Compound & Symmetry & System & Functional & Remark & Result \\
\hline
CsRuIO$_{6}$ & P312, trigonal & - & r²SCAN & - & nearest neighbours (I–O) 1.92 Å; nearest neighbours (Ru–O) 1.99 Å; nearest neighbours (Cs–O) 3.07 Å \\
TaRuGe & P$\bar{6}$m2, hexagonal & - & HSE & - & density of states within about 0.2 eV of the Fermi level 0.362 states/eV per atom; mean Fermi velocity 7.776 10⁵ m/s; shear modulus (Hill average) 99.36 GPa; Young's modulus (Hill average) 262.7 GPa; elastic constant C11 438.4 GPa; elastic constant C12 246.5 GPa \\
Sr$_{3}$In$_{2}$Ga$_{2}$ & C2/m, monoclinic & - & r²SCAN & - & width of hyperbolic range 0.29 eV; mean interband ε2 from 800 to 2500 nm 22 \\
LaNi2SnP & P4/nmm & (100) surface, 4.3 Å film & LDA & doubtful: it includes the strain energy of another functional's geometry & surface energy 1.2 J/m2 \\
PbCd(BO$_{3}$)$_{2}$ & R$\bar{3}$, rhombohedral & - & r²SCAN & - & quadrupole coupling size (B) 2.64 MHz; highest NQR line (B) 1.32 MHz; field gradient Vzz (O) -8.81 ×10²¹ V/m²; field gradient's asymmetry (O) 0.64; quadrupole coupling size (O) 5.45 MHz; highest NQR line (O) 1.53 MHz \\
CoNi$_{12}$Sb$_{3}$ & P4/mmm, tetragonal & - & r2SCAN+SOC & - & spin magnetisation 0.24 T \\
Y$_{3}$P & P6$_{3}$/mmc, hexagonal & - & GGA-PBEsol & the magnetic order is undecided & net magnetic moment 0.2 μB/atom \\
BaSr$_{2}$F$_{6}$ & I4/mmm, tetragonal & - & r²SCAN & - & rms displacement along one axis at 0 K (Ba) 0.036 Å; rms displacement along one axis at 0 K (Sr) 0.040 Å; rms displacement along one axis at 0 K (F) 0.064 Å \\
SrMgCu & P4/nmm, tetragonal & - & GGA-PBEsol & - & bulk modulus 32 GPa \\
Rb$_{2}$NaLuI$_{6}$ & Fm$\bar{3}$m, cubic & - & r2SCAN+rVV10 & - & volume 43 Å³/atom \\
Nb$_{10}$FeCo & I4/mmm, tetragonal & - & WC & - & net magnetic moment 0.1 μB/atom \\
KTa$_{0.75}$Sb$_{0.25}$O$_{3}$/K$_{0.5}$Ag$_{0.5}$Ta$_{0.75}$Sb$_{0.25}$O$_{3}$ interface grown on PrScO$_{3}$(001) & - & - & a dielectric-dependent hybrid+SOC & - & hole barrier from the first layer into the second -0.196 eV; computed first layer's gap 3.997 eV; computed second layer's gap 3.812 eV \\
MoCu4 & I4/mmm & - & r²SCAN & - & unscreened plasma energy of free electrons 6.54 eV; least unscreened plasma energy over polarisations 4.57 eV; lowest plasmon 12.94 eV; plasmonic quality −ε1/ε2 at 633 nm 0.52; sunlight absorbed by an opaque piece 30 %; daylight through a 10 nm film 23 % \\
YCoO3 & Pnma & Cl on O's site, site 8d at 0.2 0.55 0.69 & r2SCAN with HSE06 band edges & - & transition level above valence band (+1/0) 2.48 eV; transition level below conduction band (+1/0) 0.69 eV \\
Ir3Zn7 & P-1 & Hg substituting for Zn (site 4 of 4), 1 in 21 & HSE & - & density of states within about 0.4 eV of the Fermi level 0.211 states/eV per atom \\
SrBeF4 & P21/c & electrons & HSE06+SOC & - & Seebeck coefficient at 900 K (doping 1e+18 per cm³) -557 μV/K; Seebeck coefficient at 900 K (doping 1e+19 per cm³) -360 μV/K; Seebeck coefficient at 900 K (doping 1e+20 per cm³) -174 μV/K \\
C18H18Cu3N18Na2O6 & P-1 & - & HSE & - & sizes of the largest moments within atomic spheres (Cu) 0.76 μB \\
Sc$_{3}$Zr$_{2}$ & C2/c, monoclinic & - & r²SCAN & - & mean interband ε2 from 800 to 2500 nm 32 \\
RbAgC$_{2}$ & P4$_{2}$/mmc, tetragonal & - & PBEsol+D3 & - & volume 26 Å³/atom \\
CuInSeS & I2$_{1}$2$_{1}$2$_{1}$, orthorhombic & - & r²SCAN & - & quadrupole coupling size (S) 11.0 MHz; highest NQR line (S) 5.72 MHz \\
farringtonite magnesium orthophosphate & - & free carriers (electrons) & r2SCAN+SOC & - & Seebeck coefficient at 900 K (doping 1e+18 per cm³) -550 μV/K; Seebeck coefficient at 900 K (doping 1e+19 per cm³) -353 μV/K; Seebeck coefficient at 900 K (doping 1e+20 per cm³) -168 μV/K \\
V$_{2}$WO$_{8}$ & Cm, monoclinic & - & r2SCAN+SOC & - & undoped Seebeck coefficient (best conducting, 900 K) -770 μV/K; undoped Seebeck coefficient (second, 900 K) 1002 μV/K; undoped Seebeck coefficient (third, 900 K) -429 μV/K \\
CdMnSe2 & Cm & - & r²SCAN & doubtful & hole mass (harmonic mean over directions) 0.433 m_e \\
Ba$_{2}$Zn$_{3}$Ga & Fmmm, orthorhombic & - & r²SCAN & - & colour CIELAB (L*) 78; colour CIELAB (a*) 0.00; colour CIELAB (b*) 22; colour CIELAB (C*) 22 \\
La6MgGe2S14 & P3 & electrons & HSE06+SOC & - & Seebeck coefficient at 600 K (doping 1e+18 per cm³) -613 μV/K; Seebeck coefficient at 600 K (doping 1e+19 per cm³) -415 μV/K; Seebeck coefficient at 600 K (doping 1e+20 per cm³) -220 μV/K; Seebeck coefficient at 600 K (doping 1e+21 per cm³) -56 μV/K \\
Pt$_{2}$SeS & P$\bar{4}$m2, tetragonal & valence-band holes & r2SCAN+SOC & The undoped crystal's own electrons and holes change the coefficient by 10 μV/K or more up to 10¹⁹ per cm³ at 600 K and up to 10²⁰ at 900 K, and the second set's often at heavier doping and lower temperature too. Those values hang on the gap, and on giving electrons and holes the same relaxation time. r2SCAN usually makes a gap too narrow. HSE06 gives these bands a gap of 1.38 eV & highest power factor over relaxation time (300 K) 29 ×10¹⁰ W/(m K² s); highest power factor over relaxation time (600 K) 72 ×10¹⁰ W/(m K² s); highest power factor over relaxation time (900 K) 110 ×10¹⁰ W/(m K² s) \\
Gd$_{3}$CmZr$_{4}$O$_{14}$ & R$\bar{3}$m, rhombohedral & - & r²SCAN & - & effective density of valence states at 300 K 8.1e+20 per cm³; distance to the next valence band of its spin 0.38 eV; distance to the valence top of the other spin 0.71 eV \\
(100)-oriented HfZrMnRh surface & P4mm, tetragonal & top layer HfZr, then MnRh and, on the other side, top layer MnRh, then HfZr & r²SCAN & - & mean surface energy 2.91 J/m²; mean tensile surface stress averaged over directions 1.3 N/m \\
Y$_{2}$Au$_{4}$Ga$_{3}$Al & P$\bar{4}$m2, tetragonal & - & r²SCAN & - & resistivity times mean free path along worst axis 14.4 ×10⁻¹⁶ Ω m² \\
wurtzite aluminium nitride & P6$_{3}$mc, hexagonal & oxygen on the nitrogen site paired with yttrium on the aluminum site & HSE & - & metastable transition level above valence band (+1/0) 5.01 eV; metastable transition level below conduction band (+1/0) 0.59 eV; metastable transition level above valence band (0/-1) 5.01 eV; metastable transition level below conduction band (0/-1) 0.59 eV \\
SmOCl & P4/nmm & at 600 K & r²SCAN & - & lattice thermal conductivity (a) 3.9 W/(m K); lattice thermal conductivity (b) 3.9 W/(m K); lattice thermal conductivity (c) 0.98 W/(m K) \\
Sr3RhTiO7 & I4mm & - & r²SCAN & - & mean field temperature 647 K; Curie Weiss temperature 647 K; magnon bandwidth 707 meV \\